Calculated properties

YCuSe2 in P3m1 / HSE06 / cell volume V (Z = 1): 93.39 Å³ / volume per atom: 23.35 Å³
In2ScAlO6 in R3 / PBEsol / conventional cell volume (hexagonal axes): 340.0 Å³ / number of atoms in the cell: 30
Zr3Pd2Si3 in Cmcm / r2SCAN / unit cell volume: 540.0 Å³ / number of formula units Z: 4
Sc4Te3 in R-3m / PBEsol / unit cell volume (hexagonal axes): 525.3 Å³ / number of formula units Z: 3 / volume per atom: 25.01 Å³